CrB-type ScSi was studied in DFT-r2SCAN, where its mean imaginary relative permittivity ε″ due to interband transitions in the 800–2500 nm range equals 19.2, its average C_abs/V of a small sphere in water (λ = 700–1350 nm) equals 7.7 μm² per μm³ and its average C_abs/V of a small sphere in water (λ = 400–700 nm) equals 12.8 μm² per μm³.